Q: What does r2SCAN+rVV10 give for K2ZnCl4 (Pna21, orthorhombic)?
A: The conventional cell volume (28 atoms) is 768.0 Å³.

Q: What does DFT-LDA give for ilmenite-type LiNbO3 (R-3)?
A: The volume of the conventional unit cell (hexagonal axes, Z = 6) is 318.1 Å³.